Computed values

Crystal  Space group  Method  Result
Ca4NiO5  #166  r2SCAN+U  unit cell volume (hexagonal axes, 60 atoms) 759.6 Å³
In4Se3S3  #8  optPBE-vdW  unit cell volume 521.0 Å³; number of formula units Z 2; volume per atom 26.05 Å³